Calculated properties

* ZnTiSb(PO$_{4}$)$_{3}$ in R3c, No. 161: r2SCAN meta-GGA energy of formation -2.28 eV/atom
* half-Heusler VRuSb in F$\bar{4}$3m, No. 216, hole-type charge carriers: r²SCAN + SOC (remark: The undoped crystal's own electrons and holes change the coefficient by 10 μV/K or more up to 10¹⁹ per cm³ at 600 K and up to 10²⁰ at 900 K, and the second set's often at heavier doping and lower temperature too. Those values, of which some even have their sign reversed, hang on the gap, and on giving electrons and holes the same relaxation time. HSE06 gives these bands a gap of 1.05 eV) highest power factor over relaxation time (300 K) 28 ×10¹⁰ W/(m K² s), highest power factor over relaxation time (600 K) 80 ×10¹⁰ W/(m K² s), highest power factor over relaxation time (900 K) 130 ×10¹⁰ W/(m K² s)
* Ir(001) on HfO2(101) (tetragonal zirconia structure): r²SCAN+rVV10 spacing 1.38 Å
* Y2CrRuO7 in Imma: r²SCAN+U states at the Fermi level 0.16 per eV per atom